Computed values

With r²SCAN, we obtain for magnesium copper aluminum silicide (Mg9Cu2Al3Si7) [P-6] an absorption of a small sphere in water (400 to 700 nm) of 7.0 μm²/μm³ and an absorption of a small sphere in water (700 to 1350 nm) of 3.9 μm²/μm³.

With r²SCAN, we obtain for Au2ZnAl intermetallic [C2/m] an absorption of a small sphere in water (400 to 700 nm) of 9.9 μm²/μm³ and an absorption of a small sphere in water (700 to 1350 nm) of 3.1 μm²/μm³.